Computed values

| crystal | symmetry | measured | method | remark | result |
|---|---|---|---|---|---|
| TlAgHgBr4 | P21/m | - | r2SCAN+rVV10 | - | ΔE$_{hull}$ 52 meV/atom; cohesive energy 2.33 eV/atom; crystallographic density D$_x$ 6.71 g/cm3; formation enthalpy with spin-orbit coupling -0.562 eV/atom |
| rhombohedral Ba1 Cu4 P10 | No. 160 | - | r²SCAN | - | ΔE$_{hull}$ 15 meV/atom; cohesive energy 3.77 eV/atom; crystallographic density D$_x$ 4.08 g/cm3 |
| monoclinic Er3 N1 O1 S2 | No. 12 | - | r²SCAN | 4f levels left out | ΔE$_{hull}$ 7 meV/atom; crystallographic density D$_x$ 7.57 g/cm3 |
| C12H44N4O16P4 | P-1 | - | r2SCAN+rVV10 | - | ΔE$_{hull}$ 100 meV/atom; cohesive energy 4.19 eV/atom; crystallographic density D$_x$ 1.61 g/cm3 |
| triclinic Cr3 Mn3 O16 Te2 | No. 1 | - | r2SCAN+U | - | ΔE$_{hull}$ 100 meV/atom; crystallographic density D$_x$ 5.12 g/cm3; formation enthalpy with spin-orbit coupling -1.737 eV/atom |
| orthorhombic Cu1 F4 Sr1 | No. 36 | - | r2SCAN+U | - | ΔE$_{hull}$ 35 meV/atom; crystallographic density D$_x$ 4.62 g/cm3 |
| LaAg(SeO4)2 | P-1 | - | r²SCAN | - | ΔE$_{hull}$ 0.0 meV/atom; cohesive energy 4.28 eV/atom; crystallographic density D$_x$ 5.03 g/cm3 |
| monoclinic C$_{16}$H$_{14}$CdN$_6$ | No. 14 | - | r2SCAN+rVV10 | - | ΔE$_{hull}$ 181 meV/atom; cohesive energy 5.04 eV/atom; crystallographic density D$_x$ 1.84 g/cm3 |
| MnF5 | P21 | - | r2SCAN+U+rVV10 | - | ΔE$_{hull}$ 62 meV/atom; crystallographic density D$_x$ 3.39 g/cm3 |
| monoclinic Co2 Cu1 O4 | No. 8 | - | r2SCAN+U | - | ΔE$_{hull}$ 30 meV/atom; crystallographic density D$_x$ 6.12 g/cm3 |
| Mg5TeSe4 | I-4m2 | - | r2SCAN+rVV10 | - | ΔE$_{hull}$ 30 meV/atom; cohesive energy 3.59 eV/atom; crystallographic density D$_x$ 3.43 g/cm3; formation enthalpy with spin-orbit coupling -1.351 eV/atom |
| CsScGeS3 | P21/m | - | r2SCAN+rVV10 | - | ΔE$_{hull}$ 30 meV/atom; cohesive energy 4.54 eV/atom; crystallographic density D$_x$ 3.58 g/cm3 |
| orthorhombic Ag1 F3 K1 | No. 62 | - | r²SCAN | - | ΔE$_{hull}$ 0.0 meV/atom; crystallographic density D$_x$ 4.23 g/cm3 |
| hexagonal Ba4 O9 Sb2 | No. 176 | - | r²SCAN | - | ΔE$_{hull}$ 0.0 meV/atom; cohesive energy 5.07 eV/atom; crystallographic density D$_x$ 5.86 g/cm3; formation enthalpy with spin-orbit coupling -2.480 eV/atom |
| TlTmS2 | R-3m | - | r2SCAN+rVV10 | 4f levels left out | ΔE$_{hull}$ 0.0 meV/atom; crystallographic density D$_x$ 7.29 g/cm3; formation enthalpy with spin-orbit coupling -1.706 eV/atom |
| trigonal Se1 Sr3 Te2 | No. 164 | - | r2SCAN+rVV10 | - | ΔE$_{hull}$ 15 meV/atom; cohesive energy 4.40 eV/atom; crystallographic density D$_x$ 4.76 g/cm3; formation enthalpy with spin-orbit coupling -2.135 eV/atom |
| rhombohedral K3 O8 Tc1 Y3 | No. 166 | - | r²SCAN | - | ΔE$_{hull}$ 21 meV/atom; cohesive energy 5.68 eV/atom; crystallographic density D$_x$ 4.16 g/cm3 |
| NaBa3SbS6 | R-3c | - | r2SCAN+rVV10 | - | ΔE$_{hull}$ 0.0 meV/atom; cohesive energy 4.32 eV/atom; crystallographic density D$_x$ 4.24 g/cm3; formation enthalpy with spin-orbit coupling -1.672 eV/atom |
| trigonal Br6 Cs1 Li1 Np1 | No. 163 | - | r2SCAN+rVV10 | - | ΔE$_{hull}$ 55 meV/atom; cohesive energy 3.56 eV/atom; crystallographic density D$_x$ 4.07 g/cm3; formation enthalpy with spin-orbit coupling -1.759 eV/atom |
| RbGeSbO5 | Pna21 | - | r²SCAN | - | ΔE$_{hull}$ 0.0 meV/atom; cohesive energy 4.51 eV/atom; crystallographic density D$_x$ 4.89 g/cm3; formation enthalpy with spin-orbit coupling -1.829 eV/atom |
| monoclinic Cr1 N5 Sr5 | No. 12 | - | r²SCAN | - | ΔE$_{hull}$ 2 meV/atom; cohesive energy 4.28 eV/atom; crystallographic density D$_x$ 3.96 g/cm3 |
| tetragonal Ag2 Cl4 Co1 | No. 121 | - | r2SCAN+U+rVV10 | - | ΔE$_{hull}$ 75 meV/atom; crystallographic density D$_x$ 4.08 g/cm3 |
| rhombohedral Li4 Se8 Tb3 Tm1 | No. 166 | - | r²SCAN | - | ΔE$_{hull}$ 1 meV/atom; crystallographic density D$_x$ 5.86 g/cm3 |
| orthorhombic Ca1 Ho2 S4 | No. 62 | density 5.1 g/cm³ (orthorhombic) | r²SCAN | 4f levels left out | ΔE$_{hull}$ 0.0 meV/atom; crystallographic density D$_x$ 5.05 g/cm3 |